Formula & Symmetry & Functional & Energy separation between the two highest valence bands [eV] \\
\hline
Cu$_3$VSe$_2$S$_2$ & Cmm2 & r²SCAN & 0.01 \\
BaSiAs2 & C2/c & r2SCAN+rVV10 & 0.00 \\
C10H10Cl4I2N2O2U & C2/m & r2SCAN+rVV10 & 0.02 \\
In2TeSe2 & I41md & r2SCAN+rVV10 & 0.00 \\
RaAl$_2$O(BO$_3$)$_2$ & R32 & r²SCAN & 0.11 \\
SbO$_2$(OH) & Fdd2 & r²SCAN & 0.00 \\
Y3O4Br & Cmcm & r²SCAN & 0.00 \\
C16H16CaO5S & Cmc21 & r2SCAN+rVV10 & 0.07 \\